First-principles data

At the r²SCAN level, NaNCO in Cmcm shows a lattice constant a of 3.434 Å, a lattice constant b of 10.67 Å, a lattice constant c of 6.183 Å, a density of 1.906 g/cm³ and a mean distance to the nearest neighbour of 1.520 Å.
According to HSE06, MnSbPoO6 in Cc has a theoretical band gap of 2.56 eV.
At the HSE06 level, a nickel interstitial defect in melt-quenched amorphous Si–N–O (40 at.% Si, 40 at.% N and 20 at.% O) (remark: this method missed its lab check in oxides; a learned potential made the glass) shows a standard deviation over sites of the vertical level above valence band (charge +2 to +1) of 0.39 eV and a standard deviation over sites of the vertical level above valence band (charge 0 to +1) of 0.63 eV.
At the SevenNet-l3i5 (machine-learned potential) level, AuIn<sub>3</sub>P<sub>2</sub>Te<sub>2</sub> in P-4m2 shows a volume of 30.3 Å³/atom.